* Ac₃Na₄S₈Sb in R-3m, #166: r²SCAN+rVV10 ⟨V_Bader⟩(Na) 9.8 Å3, ⟨V_Bader⟩(Ac) 24.4 Å3, ⟨V_Bader⟩(Sb) 21.4 Å3, ⟨V_Bader⟩(S) 34.9 Å3
* manganese iron boride (MnFeB) in Pnma, #62: r²SCAN ⟨V_Bader⟩(Mn) 9.6 Å3, ⟨V_Bader⟩(Fe) 9.9 Å3, ⟨V_Bader⟩(B) 9.1 Å3
* barium osmium oxide (BaOsO₅) in Imm2, #44: r²SCAN ⟨V_Bader⟩(Ba) 26.1 Å3, ⟨V_Bader⟩(Os) 10.1 Å3, ⟨V_Bader⟩(O) 17.6 Å3
* intermetallic Ti₆VGa in Amm2, #38: r²SCAN ⟨V_Bader⟩(Ti) 15.0 Å3, ⟨V_Bader⟩(V) 20.9 Å3, ⟨V_Bader⟩(Ga) 23.7 Å3
* potassium silver protactinium selenide (KAgPaSe₄) in P2₁/m, #11: r²SCAN+rVV10 ⟨V_Bader⟩(K) 21.6 Å3, ⟨V_Bader⟩(Ag) 21.3 Å3, ⟨V_Bader⟩(Pa) 19.9 Å3, ⟨V_Bader⟩(Se) 30.1 Å3
* calcium osmium oxide (CaOs₂O₆) in P-31m, #162: r²SCAN ⟨V_Bader⟩(Ca) 12.4 Å3, ⟨V_Bader⟩(Os) 11.0 Å3, ⟨V_Bader⟩(O) 13.6 Å3
* F₁₆Sb₂Xe in P-1, #2: r²SCAN+rVV10 ⟨V_Bader⟩(Sb) 8.3 Å3, ⟨V_Bader⟩(Xe) 11.3 Å3, ⟨V_Bader⟩(F) 14.9 Å3
* calcium lanthanum plutonium nitride (Ca₃La₂PuN₆) in C2/m, #12: r²SCAN ⟨V_Bader⟩(Ca) 12.9 Å3, ⟨V_Bader⟩(La) 19.3 Å3, ⟨V_Bader⟩(Pu) 15.2 Å3, ⟨V_Bader⟩(N) 16.8 Å3
* intermetallic Sr₂Mg₃AlSn₄ in P-4m2, #115: r²SCAN ⟨V_Bader⟩(Sr) 22.4 Å3, ⟨V_Bader⟩(Mg) 7.9 Å3, ⟨V_Bader⟩(Al) 20.2 Å3, ⟨V_Bader⟩(Sn) 46.7 Å3
* intermetallic TiCoNi₂ in I4/mmm, #139: r²SCAN ⟨V_Bader⟩(Ti) 8.9 Å3, ⟨V_Bader⟩(Co) 12.2 Å3, ⟨V_Bader⟩(Ni) 12.6 Å3
* NaAg2CuCl6 in P1: r²SCAN+U ⟨V_Bader⟩(Na) 9.4 Å3, ⟨V_Bader⟩(Ag) 18.3 Å3, ⟨V_Bader⟩(Cu) 11.4 Å3, ⟨V_Bader⟩(Cl) 28.7 Å3
* Er2Te4O11 in C2/c: r²SCAN ⟨V_Bader⟩(Er) 12.2 Å3, ⟨V_Bader⟩(Te) 17.3 Å3, ⟨V_Bader⟩(O) 13.5 Å3
* lithium thallium tin bromide (LiTlSn₂Br₆) in R3, #146: r²SCAN+rVV10 ⟨V_Bader⟩(Li) 4.1 Å3, ⟨V_Bader⟩(Tl) 32.9 Å3, ⟨V_Bader⟩(Sn) 24.0 Å3, ⟨V_Bader⟩(Br) 39.6 Å3
* intermetallic Gd₂Ir₃Al₉ in Cmcm, #63: r²SCAN ⟨V_Bader⟩(Gd) 17.3 Å3, ⟨V_Bader⟩(Ir) 38.0 Å3, ⟨V_Bader⟩(Al) 9.4 Å3
* intermetallic FePt₉Sn₂ in P4/mmm, #123: r²SCAN ⟨V_Bader⟩(Fe) 9.6 Å3, ⟨V_Bader⟩(Pt) 17.0 Å3, ⟨V_Bader⟩(Sn) 13.5 Å3
* gold indium bismuth antimonide (Au₄InBiSb₂) in I4/mmm, #139: r²SCAN ⟨V_Bader⟩(Au) 24.9 Å3, ⟨V_Bader⟩(In) 19.2 Å3, ⟨V_Bader⟩(Bi) 24.0 Å3, ⟨V_Bader⟩(Sb) 23.2 Å3
* C₁₈H₁₄ClF₃O₂ in P2₁, #4: r²SCAN+rVV10 ⟨V_Bader⟩(C) 9.5 Å3, ⟨V_Bader⟩(H) 6.7 Å3, ⟨V_Bader⟩(O) 16.0 Å3, ⟨V_Bader⟩(Cl) 30.7 Å3, ⟨V_Bader⟩(F) 15.0 Å3
* intermetallic ScPtZnIn in F-43m, #216: r²SCAN ⟨V_Bader⟩(Sc) 10.8 Å3, ⟨V_Bader⟩(Pt) 25.2 Å3, ⟨V_Bader⟩(Zn) 16.1 Å3, ⟨V_Bader⟩(In) 18.0 Å3
* RbSb2S4 in P-1: r²SCAN+rVV10 ⟨V_Bader⟩(Rb) 27.5 Å3, ⟨V_Bader⟩(Sb) 22.9 Å3, ⟨V_Bader⟩(S) 28.8 Å3
* intermetallic Ca₃Pd₃Tl₂Pb in Amm2, #38: r²SCAN ⟨V_Bader⟩(Ca) 14.1 Å3, ⟨V_Bader⟩(Pd) 26.6 Å3, ⟨V_Bader⟩(Tl) 28.5 Å3, ⟨V_Bader⟩(Pb) 29.3 Å3
* zirconium cobalt germanide (ZrCoGe₃) in Cmmm, #65: r²SCAN ⟨V_Bader⟩(Zr) 15.1 Å3, ⟨V_Bader⟩(Co) 13.4 Å3, ⟨V_Bader⟩(Ge) 17.9 Å3
* sodium silver manganese bromide (NaAgMnBr₄) in Imma, #74: r²SCAN+U+rVV10 ⟨V_Bader⟩(Na) 9.2 Å3, ⟨V_Bader⟩(Ag) 20.1 Å3, ⟨V_Bader⟩(Mn) 15.4 Å3, ⟨V_Bader⟩(Br) 37.3 Å3
* RbBaTaS4 in P21/m: r²SCAN+rVV10 ⟨V_Bader⟩(Rb) 28.7 Å3, ⟨V_Bader⟩(Ba) 27.1 Å3, ⟨V_Bader⟩(Ta) 14.4 Å3, ⟨V_Bader⟩(S) 36.0 Å3
* intermetallic ScMnZn₁₇ in R3m, #160: r²SCAN ⟨V_Bader⟩(Sc) 12.7 Å3, ⟨V_Bader⟩(Mn) 15.8 Å3, ⟨V_Bader⟩(Zn) 15.0 Å3